When Eu2Mg7Pr2Ge6 [C2/m] is calculated with PBE+U, the volume of the unit cell (Z = 2) is 808.9 Å³. We ran CHGNet 0.3.0+D3(BJ) (machine-learned potential) on MoSSe [P-3m1] and found that its volume of the unit cell is 111.4 Å³ and its number of atoms in the cell is 6. When LuOs2Si2 [I4/mmm] is calculated with HSE, the volume of the unit cell is 162.8 Å³, the number of atoms in the cell is 10 and the volume per atom is 16.28 Å³. When Cs5Pb3F15 [R3m] is calculated with r²SCAN, the volume of the unit cell (hexagonal axes) is 1432 Å³ and the number of formula units Z is 3. We ran GGA-PBEsol on CaZn2Al2 [I4/mmm] and found that its volume of the unit cell (10 atoms) is 186.9 Å³. We ran HSE on BaHfP2 [R-3m] and found that its volume of the unit cell (hexagonal axes) is 294.0 Å³, its number of atoms in the cell is 12 and its volume per atom is 24.50 Å³. When MgZrTc4 [P63mc] is calculated with r²SCAN, the volume of the unit cell (12 atoms) is 198.5 Å³. We ran PET-OMat-S+D3(BJ) (machine-learned potential) on ICl [Cm] and found that its volume of the unit cell (Z = 4) is 293.3 Å³. When Ga6Sb4AsP [Cm] is calculated with r²SCAN, the volume of the unit cell (24 atoms) is 628.2 Å³. We ran r2SCAN+rVV10 on PbMgSe2 [R-3m] and found that its volume of the unit cell (hexagonal axes) is 589.9 Å³ and its number of atoms in the cell is 24. When defect chalcopyrite HgIn2Te4 is calculated with revPBE+D3, the volume of the unit cell is 475.4 Å³ and the number of atoms in the cell is 14. We ran r²SCAN on LiPt3 [Cmmm] and found that its volume of the unit cell (8 atoms) is 115.2 Å³.